{"formula": "Ca4AsPO", "sg": "I4mm", "xc": "r²SCAN", "energy above hull [meV/atom]": 1, "cohesive energy [eV/atom]": 4.42, "density [g/cm³]": 3.02}